DFT results

DD-RSH-CAM with spin-orbit coupling gives Cs<sub>3</sub>SbF<sub>6</sub> (R3) a theoretical lowest direct band-to-band transition energy minus band gap in DD-RSH-CAM of 0.12 eV.
DD-RSH-CAM with spin-orbit coupling gives ordered In<sub>0.2</sub>Al<sub>0.8</sub>N (I-4) a theoretical lowest direct band-to-band transition energy minus band gap in DD-RSH-CAM of 0.00 eV.